C<sub>4</sub>H<sub>2</sub>N<sub>3</sub>O<sub>4</sub>Rb (P2<sub>1</sub>/c, monoclinic) was studied in HSE06, where its calculated min. direct gap equals 5.01 eV and its calculated electronic band gap E<sub>g</sub> with SOC included equals 5.01 eV.
Y<sub>2</sub>Te<sub>4</sub>SO<sub>14</sub> (P-1, triclinic) was studied in r²SCAN, where its energy separation between the two highest valence bands equals 0.00 eV.